According to r²SCAN, TaNb3AsBi3 (Pmm2) (-1.2% strain applied along the [010] axis) has a longest distance from Ta to its first shell of neighbours of 2.854 Å and a mean transverse strain of 0.499 %.